DFT results

- NbVFe4 [F-43m, #216]: r2SCAN NN Fe–Fe separation 2.40 Å, Nb–Fe nearest-neighbor distance 2.81 Å, V–Fe nearest-neighbor distance 2.81 Å
- RbMnNpO6 [P312, #149]: r2SCAN+U volume 16.7 Å³/atom
- BaLaAgSe2S(130) [Cmcm, #63], Ag termination above BaS, from the bulk band edges: HSE06 surface ionisation energy 4.87 eV
- GaC4N2H4Cl3 [C2/c, #15], hole-type charge carriers: r2SCAN + SOC thermoelectric power (TEP) at 600 K with doping of 1e+18 per cubic centimetre 783 μV K⁻¹, thermoelectric power (TEP) at 600 K with doping of 1e+19 per cubic centimetre 584 μV K⁻¹, thermoelectric power (TEP) at 600 K with doping of 1e+20 per cubic centimetre 386 μV K⁻¹, thermoelectric power (TEP) at 600 K with doping of 1e+21 per cubic centimetre 188 μV K⁻¹